Calculated properties

ZrSnS$_4$ (Imma, #74); r2SCAN+rVV10; unit-cell volume 561.8 Å³; number of formula units Z 4
Na$_2$AuCoO$_4$ (Pm, #6); CHGNet 0.3.0 (machine-learned potential); unit-cell volume 117.2 Å³; number of formula units Z 1